Simulation summary

With r2SCAN with HSE06 band edges, we obtain for VAu2 on GaAs(001) (remark: this method failed its lab check) an electron barrier of 0.70 eV and a hole barrier of 0.53 eV.
Calculations on Sc3N2 in R-3m with DFT-r2SCAN yield an absorption of a small sphere in water (400 to 700 nm) of 22 μm²/μm³ and an absorption of a small sphere in water (700 to 1350 nm) of 11 μm²/μm³.
With DFT-r2SCAN, we obtain for CaCu2Ge2 in I4/mmm an energy of formation of -0.41 eV per atom.
Calculations on the (0001) surface of Ru4Rh3 in P63/m (8.5 Å thick) with DFT-PBEsol yield a density of states within about 0.2 eV of the Fermi level of 1.346 states/eV per atom.
With DFT-r2SCAN, we obtain for La5ScRh2Zn4 in I4mm (remark: doubtful: the cell and its end members may not have kept one structure) an energy of mixing from Sc3RhZn2 and La3RhZn2 in the P4/mmm structure of 38.08 meV/atom.
With DFT-PBEsol, we obtain for Ta2Cr2C3 in C2/m a net moment of 0.00 μB per atom.
With DFT-HSE06, we obtain for W2CuCS2 in P3m1 an energy of formation of -0.18 eV per atom.
Calculations on TaW2 in Cmmm with BLYP (remark: doubtful: it includes the strain energy of another functional's geometry) yield an energy of formation of -0.07 eV per atom.
Calculations on the AlP–Ga0.6875In0.3125As heterointerface, (001) orientation, at the in-plane lattice constant of GaAs with HSE06+SOC yield an electron barrier from the first layer into the second of 0.017 eV, a hole barrier from the first layer into the second of -1.024 eV, a theoretical first layer's gap of 1.886 eV and a theoretical second layer's gap of 0.878 eV.
Calculations on Te on Cd's site in CdZnTe2 in P-4m2 (in the growth that favours it most) with r2SCAN+rVV10 with HSE06 band edges yield a formation energy with Fermi level at valence band top (charge +2) of 0.97 eV, a formation energy with Fermi level at valence band top (charge +1) of 1.10 eV, a formation energy with Fermi level at valence band top (charge 0) of 1.56 eV, a formation energy with Fermi level at valence band top (charge -1) of 2.92 eV and a formation energy with Fermi level at valence band top (charge -2) of 4.33 eV.
With DFT-r2SCAN, we obtain for Y2Pd6Sn in P-3m1 a field gradient Vzz (Sn) of -13.0 ×10²¹ V/m² and a field gradient's asymmetry (Sn) of 0.00.
Calculations on PmPdSbO6 in P-31c with DFT-r2SCAN (remark: 4f levels left out) yield an energy above hull of 0.0 meV/atom, a density of 6.53 g/cm³ and a formation energy with spin-orbit coupling of -1.879 eV/atom.
Calculations on CuBe2AlS4 in Pmn21 with DFT-r2SCAN yield a volume of 16.4 Å³ per atom.
With DFT-r2SCAN, we obtain for CaY2HfO6 in R3 a strongest Raman line of 508 cm-1, a strongest Raman line percent of area of 26, a strongest Raman line efficiency of 65 ×10⁻⁹ per cm per sr, a total Raman efficiency of 250 ×10⁻⁹ per cm per sr and a mean electronic permittivity of 3.81.
With DFT-r2SCAN, we obtain for HgMn(SeCN)4 in I-4 a distance to the next valence band of its spin of 0.03 eV.
With r2SCAN+rVV10, we obtain for Rb2ZrBr4F2 in C2/m a mean Bader basin volume (Rb) of 27.7 Å³, a mean Bader basin volume (Zr) of 11.6 Å³, a mean Bader basin volume (Br) of 39.6 Å³ and a mean Bader basin volume (F) of 18.2 Å³.